{"formula": "AgAu2CaZn4", "sg": "No. 166", "xc": "DFT-r2SCAN", "nearest-neighbour bond length d(Au–Zn) [Å]": 2.55, "nearest-neighbour bond length d(Ag–Zn) [Å]": 2.60, "nearest-neighbour bond length d(Ca–Zn) [Å]": 3.13}
{"formula": "BPd5(010)", "sg": "No. 14", "xc": "RPA, on RPBE's structures", "RPA adsorption energy of CO [eV]": -1.17}
{"formula": "AuBaGa", "sg": "No. 198", "xc": "DFT-r2SCAN", "high-frequency edge of the phonon DOS [cm^-1]": 201, "average phonon wavenumber [cm^-1]": 100, "Debye temperature θ_D from the average phonon frequency [K]": 191, "largest phonon band gap [cm^-1]": 66, "zero-point energy [meV/atom]": 18.5, "c_v at 298 K [J g⁻¹ K⁻¹]": 0.181}
{"formula": "BIr3Mg3Zn2", "sg": "No. 189", "xc": "DFT-r2SCAN", "C_abs/V of a small sphere in water (400–700 nm) [μm²/μm³]": 11, "C_abs/V of a small sphere in water (700–1350 nm) [μm²/μm³]": 5.3}
{"formula": "Ag6InMg5", "sg": "No. 71", "xc": "DFT-r2SCAN", "elastic tensor component C11 [GPa]": 133, "elastic tensor component C12 [GPa]": 64.6, "elastic tensor component C13 [GPa]": 22.9, "elastic tensor component C22 [GPa]": 88.2, "elastic tensor component C23 [GPa]": 67.5, "elastic tensor component C33 [GPa]": 131}
{"formula": "CoO8S2", "sg": "No. 1", "xc": "r²SCAN+U", "mean Co Bader volume [Å³]": 7.7, "mean S Bader volume [Å³]": 3.5, "mean O Bader volume [Å³]": 15.8}
{"formula": "Mo2S8SnW", "sg": "No. 38", "xc": "HISS", "calculated bandgap energy [eV]": 0.00}
{"formula": "AgO4Se", "sg": "No. 14", "xc": "r²SCAN+rVV10", "nearest-neighbour bond length d(Se–O) [Å]": 1.63, "nearest-neighbour bond length d(Ag–O) [Å]": 2.11}
{"formula": "NiZnAl4", "sg": "R-3m", "xc": "DFT-PBEsol", "average volume per atom [Å³/atom]": 16.0}
{"formula": "AgBiS8Y4", "sg": "No. 160", "xc": "r²SCAN+rVV10 shifted to the HSE06 gap", "refractive index extrapolated to infinite wavelength": 2.48, "electronic part of the relative permittivity (ε_el)": 6.15, "refractive index at a wavelength of 589 nm": 2.66, "static electronic birefringence": 0.022, "birefringence value (Δn) at λ = 589 nm": 0.033, "Abbe no.": 9.9}
{"formula": "CaZn3", "sg": "No. 166", "xc": "DFT-r2SCAN", "real permittivity ε′ at 633 nm": -18, "imaginary permittivity ε″ at 633 nm": 13}
{"formula": "F6K2NpRb", "sg": "No. 14", "xc": "r²SCAN shifted to the HSE06 gap", "refractive index n for 589 nm light polarised almost normal to the a–b plane": 1.45, "refractive index at 589 nm for light polarized along b": 1.45, "589 nm refractive index along an indicatrix axis inclined at 8° to a": 1.48}
{"formula": "BaO4Tc", "sg": "No. 88", "xc": "DFT-r2SCAN", "per-atom electron population of the occupied Ba(5p) states": 5.9, "occupied Ba 5p band center relative to the valence band maximum [eV]": -12.59, "per-atom electron population of the occupied Tc(4d) states": 4.4, "occupied Tc 4d band center relative to the valence band maximum [eV]": -6.43, "per-atom electron population of the occupied O(2p) states": 4.8, "occupied O 2p band center relative to the valence band maximum [eV]": -4.65}
{"formula": "MoO12Sm5Ta", "sg": "No. 5", "xc": "DFT-r2SCAN", "electronic part of the relative permittivity (ε_el)": 4.46, "lowest optical phonon frequency [cm^-1]": 74, "highest optical phonon frequency for q → 0 including the nonanalytic term [cm^-1]": 774, "refractive index for light polarised along the slowest principal axis": 2.20, "largest principal value of Z*(Ta) [e]": 6.75}
{"formula": "NNb6P2", "sg": "No. 12", "xc": "DFT-r2SCAN", "per-atom electron population of the occupied Nb(4d) states": 4.1, "Nb 4d-band center vs. E_F (occupied states) [eV]": -2.79, "per-atom electron population of the occupied P(3p) states": 3.5, "P 3p-band center vs. E_F (occupied states) [eV]": -5.09, "per-atom electron population of the occupied N(2p) states": 4.0, "N 2p-band center vs. E_F (occupied states) [eV]": -6.21}
{"formula": "Ge2NdPd2", "sg": "No. 139", "xc": "DFT-r2SCAN", "resistivity–mean free path product along the worst axis [×10⁻¹⁶ Ω m²]": 15.3}